Formula, Symmetry, Method, Remark, Result
alpha-MoCl3, C2/m, r2SCAN, -, total magnetic moment 0.00 μB/formula unit
CrKRb2F6, "Fm-3m, #225", revPBE, -, total magnetic moment per formula unit 3.0 μB
CuNi4, "I4/mmm, #139", LDA, another spin order may be lower, magnetic moment 2.12 μB/formula unit
Sc6Co8Ir8Si7, Fm-3m, r2SCAN, the magnetic order is undecided, net magnetic moment per f.u. 6.72 Bohr magnetons
beta-CdTeO3, -, r2SCAN, -, net magnetic moment 0.00 μB/formula unit
Cr3V2Si, "P3m1, #156", r2SCAN, -, net moment 2.59 μB/formula unit
NpLaBr6, "P-6, #174", r2SCAN+U, -, magnetic moment 4.0 μB per formula unit
MgLa3LiO6, "R-3c, #167", r2SCAN, -, total magnetic moment 0.00 μB per formula unit
YNi4Cd, F-43m, r2SCAN, the magnetic order is undecided, magnetic moment 0.62 μB/formula unit
AgI2, "P-6m2, #187", PBE, -, total magnetic moment per formula unit 0.00 μB
rock-salt GeSe, "Fm-3m, #225", r2SCANh, -, magnetic moment per formula unit 0.00 μB
C5H4BrCl2CuN, C2/c, r2SCAN+rVV10, -, net magnetic moment 0.00 μB/formula unit
UIBr3, "C2/m, #12", r2SCAN+rVV10, -, total spin moment 0.00 μB per formula unit
NiCo2Al3, I4/mmm, r2SCAN, another spin order may be lower, magnetic moment 1.46 μB per formula unit
Bi4Au3Nd3, "I-43d, #220", r2SCAN, 4f moments left out, net moment 0.00 μB/formula unit
Ni2CuO4, "Fd-3m, #227", r2SCAN, -, net magnetic moment 1.00 μB per formula unit
TbCsS2, "R-3m, #166", r2SCAN, other calculations of this phase find no net moment, total spin moment 6.0 μB/formula unit
Li2MnSnBr6, R3, r2SCAN+U+rVV10, -, magnetic moment 0.00 μB per formula unit
Y3Sc2Sn3, P63/mcm, r2SCAN, the magnetic order is undecided, total magnetic moment per formula unit 0.71 μB
Sr5La7Cu12O36, C2, r2SCAN, -, total moment μ_tot 0.00 μB per formula unit
Tc2MnBaO6, "R3, #146", r2SCAN+U, -, magnetic moment per formula unit 5.0 μB
Ni2SrO4, "P-1, #2", r2SCAN+U, the magnetic order is undecided, magnetic moment 0.00 μB/formula unit
NiMn3N antiperovskite, -, r2SCAN+rVV10, -, net magnetic moment per f.u. 0.00 Bohr magnetons
CrAcO3, "Pm-3m, #221", PBEsol, -, net magnetic moment 0.00 μB/formula unit
TmB13C, "Ima2, #46", r2SCAN, 4f moments left out, net magnetic moment 0.00 μB per formula unit
W3Rh2O12, "Pbcn, #60", r2SCAN+U, -, total spin moment per formula unit 0.00 μB
Ni4ScS2, "P42/mnm, #136", r2SCAN, -, net magnetic moment per f.u. 0.00 Bohr magnetons
Ru3Gd2Ge5, "Ibam, #72", PBE+U, -, magnetic moment per formula unit 0.00 μB
Ti3Rh2In3, P-62m, r2SCAN, -, net moment 0.00 μB/formula unit
Sn2RbCsBr6, "Amm2, #38", r2SCAN+rVV10, -, magnetic moment 0.00 μB per formula unit
Hf3CBi, Cmcm, r2SCAN+rVV10, -, total spin moment 0.00 μB per formula unit
GaSeCl, "Pnnm, #58", HSE06+D3, -, magnetic moment 0.00 μB/formula unit